PET-OMat-S (machine-learned potential) gives CSi5Sn2 in Cmm2 a cell volume V of 331.8 Å³, a number of formula units Z of 2 and a volume per atom of 20.74 Å³. r²SCAN+rVV10 gives GeLa2Te4 in Cc a unit-cell volume of 902.7 Å³ and a number of atoms in the cell of 28. r2SCAN predicts that Al2IrO6 in P321 has a cell volume of 254.9 Å³ and a number of formula units Z of 3. r²SCAN+rVV10 gives AlGe2Se in P-3m1 a conventional cell volume of 190.8 Å³, a number of formula units Z of 2 and a volume per atom of 23.85 Å³. LDA gives CaMgO5Zn3 in Imm2 a unit-cell volume (Z = 2) of 245.1 Å³. PBEsol gives Zr2TiGeO8 in Imm2 a volume of the unit cell of 271.2 Å³ and a number of atoms in the cell of 24. r²SCAN+rVV10 predicts that ScZr2SiP2S12Cl in P-1 has a conventional cell volume of 868.3 Å³, a number of formula units Z of 2 and a volume per atom of 22.85 Å³. PBEsol gives ordered Ba0.5Ca0.5 in Pm-3m a volume of the conventional unit cell of 98.97 Å³ and a number of atoms in the cell of 2.